First-principles data

* monoclinic terbium tantalate (TbTaO4) in C2/c, tantalum monovacancy: r2SCAN with HSE06 band edges (remark: 4f levels left out) (-1/0) CTL above the VBM 2.02 eV, (-1/0) CTL below the CBM 3.68 eV, (-5/-1) CTL above the VBM 2.56 eV, (-5/-1) CTL below the CBM 3.15 eV
* Ga5Al2P3Sb4 in R3m, at 6 GPa: r2SCAN+SOC volume per atom 23.2 Å³ per atom
* trigonal LiAc3Co2O9 (lithium actinium cobalt oxide) in P-3m1: HSE magnitude of the largest Co magnetic moment within atomic spheres 1.04 μB
* monoclinic intermetallic Ta2Nb7 in C2/m: HSE lowest zone-center optical phonon frequency (negative if imaginary) 66.37 cm^-1
* tetragonal Sr2RuCuN (strontium ruthenium copper nitride) in P4/mmm: r²SCAN density of states at the Fermi energy 0.36 per eV per atom
* orthorhombic intermetallic Sr3Ag3Zn8 in Immm: r²SCAN (ρλ)_max (worst transport axis) 22.0 ×10⁻¹⁶ Ω m²
* K2AcLuSe4 in P2/m: r²SCAN lowest zone-center optical phonon frequency (negative if imaginary) 54.74 cm^-1, average high-frequency dielectric constant 4.765, orientationally averaged refractive index in the long-wavelength limit 2.183
* tetragonal AgZn2AlSe4 (silver zinc aluminum selenide) in I-42m, zinc on the silver site: HSE (0/+1) CTL above the VBM 2.19 eV, (0/+1) CTL below the CBM 0.03 eV
* monoclinic Cu4Ca2Te3Se in Cm: r²SCAN lowest zone-center optical phonon frequency (negative if imaginary) 38.01 cm^-1
* chalcopyrite lithium aluminum telluride, nickel-on-lithium substitution, growth conditions giving the lowest defect formation energy: r2SCAN+rVV10 with HSE06 band edges (remark: further charges may be stable) formation energy E_f of the defect with charge +2 for a Fermi level at the top of the valence band 0.34 eV, formation energy E_f of the defect with charge +1 for a Fermi level at the top of the valence band -0.02 eV, formation energy E_f of the defect with charge 0 for a Fermi level at the top of the valence band 0.89 eV, formation energy E_f of the defect with charge -1 for a Fermi level at the top of the valence band 3.20 eV
* tetragonal Ga3AgAs2Se2 in P-4m2, p-type carriers: r2SCAN+SOC (remark: The undoped crystal's own electrons and holes change the coefficient by 10 μV/K or more up to 10¹⁸ per cm³ at 600 K and up to 10¹⁹ at 900 K, and the second set's often at heavier doping and lower temperature too. Those values, of which some even have their sign reversed, hang on the gap, and on giving electrons and holes the same relaxation time. r2SCAN usually makes a gap too narrow. HSE06 gives these bands a gap of 0.87 eV) 600 K Seebeck coefficient when doped to 1e+18 carriers per cubic centimeter 248 μV K⁻¹, 600 K Seebeck coefficient when doped to 1e+19 carriers per cubic centimeter 433 μV K⁻¹, 600 K Seebeck coefficient when doped to 1e+20 carriers per cubic centimeter 255 μV K⁻¹, 600 K Seebeck coefficient when doped to 1e+21 carriers per cubic centimeter 110 μV K⁻¹
* hexagonal Ca3Al4Si2 (calcium aluminum silicide) in P-62m: r²SCAN real permittivity ε′ at 633 nm 2.3, ε_2 at 633 nm 27